Calculated properties

hexagonal WSi2 (P6222) was studied in GGA-PBE, where its unit-cell volume (Z = 3) equals 122.9 Å³.